Computed values

RhPdAuBi [F$\bar{4}$3m, No. 216] | DFT (r2SCAN) | bare plasma frequency ω$_{pl}$: 4.80 eV | rms electron group velocity at E$_{F}$: 4.49 ×10⁵ m/s | bulk resistivity × electron mean free path: 10.4 ×10⁻¹⁶ Ω m²
Ba$_{8}$PdSn$_{2}$ [C2/m, No. 12] | DFT (r2SCAN) | bare plasma frequency ω$_{pl}$: 1.17 eV | rms electron group velocity at E$_{F}$: 1.87 ×10⁵ m/s | bulk resistivity × electron mean free path: 72.6 ×10⁻¹⁶ Ω m² | smallest intraband plasma frequency: 1.07 eV | largest principal value of ω$_{p}$: 1.31 eV | product of bulk resistivity and mean free path (ρ$_{0λ}$) along the optimal axis: 63.1 ×10⁻¹⁶ Ω m²